DFT results

Within r²SCAN+U, MnTiSnO6 (P4_2nm, tetragonal) is found to have a distance to the next valence band of its spin of 0.32 eV.

Fr2RbCoF6 (Immm) was studied in r²SCAN+U, where its distance to the next valence band of its spin equals 0.07 eV.

Within r²SCAN+U, Ag2CrF5 (Immm, orthorhombic) is found to have a distance to the next valence band of its spin of 0.05 eV.

K9Eu3Si12O32F2 (P-1, triclinic) was studied in r2SCAN, where its distance to the next valence band of its spin equals 0.01 eV and its distance to the valence top of the other spin equals 0.01 eV.

Within r²SCAN+rVV10, C9H20ClO3PV (P-1, triclinic) is found to have a distance to the next valence band of its spin of 0.04 eV and a distance to the valence top of the other spin of 1.70 eV.

CaFe5O7 (Cmcm, orthorhombic) was studied in r²SCAN+U, where its distance to the next valence band of its spin equals 0.00 eV.

ordered Cs1.5Rb0.5MnBr4 (P-3m1, trigonal) was studied in r²SCAN+U+rVV10, where its distance to the next valence band of its spin equals 0.00 eV.

Na2MnTe2 (Ibam) was studied in r²SCAN+rVV10, where its distance to the next valence band of its spin equals 0.00 eV.

Within r2SCAN, NiCo3Cr8S16 (R3m, rhombohedral) is found to have a distance to the next valence band of its spin of 0.00 eV.

Within r²SCAN+rVV10, WSe6AtCl6 (P-1, triclinic) is found to have a distance to the next valence band of its spin of 0.74 eV.

Gd2PoS2 (P-3m1, trigonal) was studied in r²SCAN+rVV10, where its distance to the next valence band of its spin equals 0.00 eV.

KCoI3 (P6_3/mmc, hexagonal) was studied in r²SCAN+U+rVV10, where its distance to the next valence band of its spin equals 0.00 eV.

Within r²SCAN+U, KCe2Br6 (C2/m, monoclinic) is found to have a distance to the next valence band of its spin of 0.99 eV.

sanguite (KCuCl3) (P21/c) was studied in r2SCAN, where its distance to the next valence band of its spin equals 0.00 eV.

NaLiMnTe2 (P3m1, trigonal) was studied in r²SCAN+rVV10, where its distance to the next valence band of its spin equals 0.10 eV.

Within r²SCAN+U, BaFeSn2F8 (P-1) is found to have a distance to the next valence band of its spin of 0.73 eV and a distance to the valence top of the other spin of 0.61 eV.